Compound; Space group; Method; Volume of the conventional unit cell [Å³]; Number of formula units Z
tetragonal La3ZnN3 (lanthanum zinc nitride); P4/mmm, no. 123; BEEF-vdW; 129.8; 1